DFT results

Formula	Space group	Theory	Volume of the unit cell (16 atoms) [Å³]
In$_{8}$Te$_{3}$Se$_{3}$S$_{2}$	No. 6	PBE+D3	514.6